DFT results

* hexagonal perovskite MgBa<sub>3</sub>Sb<sub>2</sub>O<sub>9</sub>, La<sub>Ba</sub>, 2b site (0, 0, 0.25): r2SCAN with HSE06 band edges unpaired electron number in the q = +1 state 0.00, unpaired electron number in the q = 0 state 1, unpaired electron number in the q = -1 state 0.00
* K3AlAs2 [P-1], interstitial As: r2SCAN+rVV10 with HSE06 band edges (remark: further charges may be stable) unpaired electron number in the q = 0 state 1, unpaired electron number in the q = -1 state 0.00